Calculated properties

We ran r²SCAN on Ti2Zn5Al (#139) and found that its volume of the conventional unit cell is 234.6 Å³ and its number of atoms in the cell is 16.
We ran LDA on SrLi3AuSb2 (#160) and found that its volume of the conventional unit cell (hexagonal axes) is 438.4 Å³ and its number of atoms in the cell is 21.
We ran SCAN+rVV10 on SbAsO4 (#88) and found that its volume of the conventional unit cell (24 atoms) is 288.2 Å³.
We ran PET-OMat-S (machine-learned potential) on SnGe4Si (#119) and found that its volume of the conventional unit cell (12 atoms) is 301.9 Å³.
When Pb2Sn2Te3Se (#8) is calculated with HSE06, the volume of the conventional unit cell (16 atoms) is 516.3 Å³ and the volume per atom is 32.27 Å³.
When Sr3PbS4 (#123) is calculated with PBEsol, the volume of the conventional unit cell is 211.7 Å³, the number of formula units Z is 1 and the volume per atom is 26.47 Å³.
When La2Rh2Bi (#194) is calculated with r²SCAN, the volume of the conventional unit cell is 276.0 Å³, the number of atoms in the cell is 10 and the volume per atom is 27.60 Å³.
We ran r2SCAN+rVV10 on PNO5 (#4) and found that its volume of the conventional unit cell (Z = 8) is 695.5 Å³.
When KPt4P (#2) is calculated with r²SCAN, the volume of the conventional unit cell (Z = 2) is 307.4 Å³ and the volume per atom is 25.62 Å³.
When VSiGe (#151) is calculated with r²SCAN, the volume of the conventional unit cell is 121.0 Å³ and the number of atoms in the cell is 9.
We ran HSE06 on ScAuZnAl (#216) and found that its volume of the conventional unit cell (Z = 4) is 272.7 Å³ and its volume per atom is 17.04 Å³.
When Sr3Pd2Cu4As6 (#119) is calculated with r²SCAN, the volume of the conventional unit cell (Z = 2) is 576.0 Å³.
We ran r²SCAN on NaPuF4 (P4/mmm) and found that its volume of the conventional unit cell (Z = 1) is 86.34 Å³.
We ran SG4 on Al2AsSb (#160) and found that its volume of the conventional unit cell (hexagonal axes) is 309.9 Å³ and its number of formula units Z is 3.
When LiCoMnO4 (#74) is calculated with PBE+U, the volume of the conventional unit cell is 269.9 Å³ and the number of formula units Z is 4.
When Rb3NaSi4 (#14) is calculated with r²SCAN, the volume of the conventional unit cell (32 atoms) is 1068 Å³.